Calculated properties

r²SCAN gives a neutral S monovacancy (V_S) in HgDy4S2 (space group Cmcm, #63) (remark: 4f moments left out) a M_tot(with vacancy) − M_tot(pristine) of 0.00 Bohr magnetons.
r²SCAN gives a neutral Cu vacancy in Cu2WTe2Se2 (space group Fmm2) a M_tot(with vacancy) − M_tot(pristine) of 0.00 Bohr magnetons.